First-principles data

| Crystal | Space group | Method | Energy above hull [meV/atom] | Cohesive energy [eV/atom] | States at Fermi level [per eV per atom] | Unenhanced Sommerfeld coefficient [mJ/(mol K²)] | Density [g/cm³] | Formation energy with spin-orbit coupling [eV/atom] |
|---|---|---|---|---|---|---|---|---|
| Y2Fe3Ir2B4 | Fmmm | DFT (r2SCAN) | 91 | 6.06 | 0.15 | 3.8 | 9.44 | -0.493 |
| ordered Hf0.25Zr0.75As | P3m1 | DFT (r2SCAN) | 0.0 | 5.65 | 0.33 | 1.54 | 7.68 | -1.289 |